orthorhombic B1 Cu2 La1 S4 (Ama2) was studied in DFT (r2SCAN), where its ρ equals 4.69 g/cm3 and its cohesive energy equals 4.79 eV/atom.

Within r²SCAN+U, cubic potassium manganese iridium oxide K2MnIrO6 (Fm-3m) is found to have a ρ of 6.03 g/cm3 and a total density of states (TDOS) at E_F of 0.355 per eV per atom.

zinc-blende cadmium telluride (F-43m) ((001) in-plane biaxial strain of +1%) was studied in DFT (PBEsol), where its ρ equals 5.765 g/cm3, its average nearest-neighbour interatomic distance equals 2.821 Å, its shortest center-to-vertex distance in the Cd coordination polyhedron equals 2.821 Å, its distance from Cd to its farthest first-shell neighbor equals 2.821 Å and its ε_zz (z normal to the (001) plane) equals -1.358 %. Experimentally, unstrained CdTe (F-43m) has a density of 5.85 g/cm³ (polycrystal, hot-pressed).

rhombohedral barium copper rhenium oxide Ba4Cu3ReO12 (R-3m) was studied in DFT (r2SCAN), where its ρ equals 6.95 g/cm3, its decomposition energy ΔE_d (compound minus competing phases) equals 52 meV per atom and its cohesive energy equals 5.02 eV/atom.

MnSeS (Pmn21) was studied in DFT (r2SCAN), where its ρ equals 4.47 g/cm3, its decomposition energy ΔE_d (compound minus competing phases) equals 113 meV per atom, its cohesive energy equals 3.54 eV/atom and its total density of states (TDOS) at E_F equals 0.03 per eV per atom.

Within r²SCAN+rVV10, rhombohedral gallium sesquisulfide (R3m) is found to have a ρ of 3.91 g/cm3, a decomposition energy ΔE_d (compound minus competing phases) of 58 meV per atom and a cohesive energy of 3.82 eV/atom. In experiments on Ga2S3 (Cc), the cohesive energy is 3.92 eV per atom (heats of formation). In experiments on Ga2S3 (β), the density is 3.63 g/cm³ (300 K).

Within DFT (r2SCAN), MoSiAs (P4/nmm) is found to have a ρ of 7.17 g/cm3, a cohesive energy of 4.64 eV/atom and a total density of states (TDOS) at E_F of 0.556 per eV per atom.

hexagonal yttrium rhenium boride YRe3B4 (P6_3/m) was studied in DFT (PBE), where its ρ equals 12.66 g/cm3, its decomposition energy ΔE_d (compound minus competing phases) equals 124 meV per atom, its cohesive energy equals 6.92 eV/atom and its total density of states (TDOS) at E_F equals 0.25 per eV per atom.